We ran r²SCAN on orthorhombic potassium platinum sulfide K₂PtS₂ (space group Immm, #71) and found that its maximum phonon wavenumber is 355 cm⁻¹, its average phonon frequency is 169 cm⁻¹, its Debye temperature ΘD based on the mean phonon frequency ⟨ω⟩ is 323 K, its widest phononic band gap is 52 cm⁻¹, its zero-point energy is 31.4 meV per atom and its isochoric specific heat capacity (298 K) is 0.345 J/(g K).

We ran r2SCAN + spin-orbit coupling on monoclinic rubidium potassium chromium iodide Rb₃K₃CrI₈ (space group C2/m, #12) and found that its magnetic anisotropy energy density is 0.047 MJ/m³, its anisotropy energy E_ani is 0.21 meV per magnetic atom and its spin magnetization is 0.07 T.

When the (11-20) rhombohedral cesium cerium sulfide CsCeS₂ surface (space group R-3m, #166) (4.2 Å film) is calculated with r²SCAN, the net magnetic moment μ is 0.2 μB per atom.

When monoclinic Mn₂₀Si₁₂C (space group P2/m, #10) is calculated with r²SCAN, the carbon site moment is -0.33 μ_B.